Computed values

Task: estimate the r2SCAN, Reuss's bound at 300 K result for AlTi3N2 in P63/mmc.
Answer: r2SCAN Reuss-averaged bulk modulus at 300 K 184.1 GPa

Task: estimate the r2SCAN+rVV10, Reuss's bound at 300 K result for Sr2MnAs2 in Ibam.
Answer: r2SCAN Reuss-averaged bulk modulus at 300 K 47.6 GPa